Pd4Ni (space group I4/mmm) by MEAM (force field) => unit cell volume (10 atoms) 140.7 Å³
Sc2NbCo9 (space group R-3m) by r2SCAN => unit cell volume (hexagonal axes) 465.8 Å³, number of formula units Z 3
CuNa2AsS4 (space group I-42m, No. 121) by HSEsol => unit cell volume 357.6 Å³, number of atoms in the cell 16
Sc2GeN (space group P63/mmc, No. 194) by r2SCAN => unit cell volume 122.7 Å³, number of formula units Z 2, volume per atom 15.34 Å³
Pt6Fe3ScZr2 (space group C2/m, No. 12) by r2SCAN => unit cell volume (24 atoms) 373.0 Å³
YBrCl2 (space group P1, No. 1) by rVV10 => unit cell volume (8 atoms) 252.5 Å³
cubic HfO2 (space group Fm-3m) by PBEsol => unit cell volume 128.0 Å³, number of atoms in the cell 12
ZnC4H4S4 (space group C2, No. 5) by PBEsol => unit cell volume 423.6 Å³, number of formula units Z 2
PbAuLa (space group P63mc, No. 186) by r2SCAN => unit cell volume (6 atoms) 164.0 Å³
AuAg2CuIn (space group R3m) by PET-MAD-S 1.6 (machine-learned potential) => unit cell volume (hexagonal axes) 263.2 Å³, number of atoms in the cell 15, volume per atom 17.55 Å³
CsCl-type RuSc by rSCAN => unit cell volume 32.55 Å³, number of formula units Z 1
Ge3InGaTe6 (space group R3m) by LDA => unit cell volume (hexagonal axes) 880.0 Å³, number of atoms in the cell 33
RuLa3N (space group Pnma, No. 62) by r2SCAN => unit cell volume 476.4 Å³, number of formula units Z 4, volume per atom 23.82 Å³
fcc Li by rSCAN => unit cell volume 84.28 Å³, number of atoms in the cell 4, volume per atom 21.07 Å³
AuLaPbSeTe2 (space group Cmcm, No. 63) by HSE06 => unit cell volume 712.7 Å³, number of formula units Z 4
La2C3N6 (space group R-3c, No. 167) by HSE06 => unit cell volume (hexagonal axes) 1276 Å³, number of atoms in the cell 66, volume per atom 19.34 Å³